Computed values

Ag₄CdSi₂S₇ in Cc; r²SCAN; electron Frohlich coupling 0.759; electron polaron binding 20 meV; electron polaron mass 0.27 m_e; hole Frohlich coupling 1.84; hole polaron binding 50 meV; hole polaron mass 1.9 m_e
LaScZr₂P₄ in P2/m, (1,1) superlattice; r²SCAN; volume 20.7 Å³ per atom
AcThRh₂ in Pmmn; r²SCAN; energy above competing phases 18 meV/atom; states at Fermi level 0.58 per eV per atom
La₆CAs₂ in P2₁/c; r2SCAN+rVV10; formation energy -0.86 eV per atom
K2N2Cl in C2/m, (112) surface; r2SCAN+rVV10; surface energy 0.31 J/m²
ordered Cd₀.₅Mg₀.₅S₀.₇₅Se₀.₂₅ in Amm2; PET-MAD-S 1.6 (machine-learned potential); lowest optical phonon at the zone centre (negative if imaginary) 42.10 cm⁻¹; mean lattice thermal conductivity at 300 K 8.007 W/(m K); mean lattice thermal conductivity at 300 K with a single isotope of each element 8.314 W/(m K)
AlGeO₃ in P3̄1m, fluorine at the oxygen position (F_O), at the allowed chemical potentials that minimize its formation energy; r2SCAN with HSE06 band edges (remark: further charges may be stable); formation energy with Fermi level at valence band top (charge +1) -1.08 eV; formation energy with Fermi level at valence band top (charge 0) 2.23 eV; formation energy with Fermi level at valence band top (charge -1) 5.52 eV
BaSc₂Te₄ in Pnma, fluorine at the tellurium position (F_Te), 4c (0.09, 0.25, 0.57); HSE06; transition level above valence band (+1/0) 1.02 eV; transition level below conduction band (+1/0) 0.02 eV
MgZnMnO₄ in Imma, T = 600 K; r2SCAN+U; lattice thermal conductivity within one 100 nm grain (a) 7.0 W/(m K); lattice thermal conductivity within one 100 nm grain (b) 5.5 W/(m K); lattice thermal conductivity within one 100 nm grain (c) 5.5 W/(m K)
Sr3AlAs3 in Cmce, As vacancy, site 16g at 0.16 0.2 0.62, in the growth that favours it most; r2SCAN+rVV10 with HSE06 band edges (remark: further charges may be stable); formation energy with Fermi level in mid gap 1.11 eV
cubic K(110)/cubic Ir(110) interface; r2SCAN+rVV10; work of separation 1.53 J/m²; shortest distance across 3.36 Å; contact potential -2.64 eV
Li₂BaMgTe₃ in C2/m, antimony at the tellurium position (Sb_Te); r2SCAN, against HSE06's band edges; defect's donor level, below the conduction-band bottom 2.01 eV; dopant acceptor level above the valence-band top 1.43 eV; defect's deepest level, from the nearer band edge 1.43 eV